Computed values

Compound  Symmetry  Case  Method  Remark  (-2/-3) charge transition level above the VBM [eV]  (-2/-3) charge transition level below the CBM [eV]
monoclinic HfO2  P21/c  Nb on Hf's site next to interstitial N  DFT-HSE06  Nb_Hf–N_i(-2) can rearrange into a lower defect; Nb_Hf–N_i(-3) can rearrange into a lower defect; Nb_Hf–N_i can rearrange into a lower defect  4.72  0.97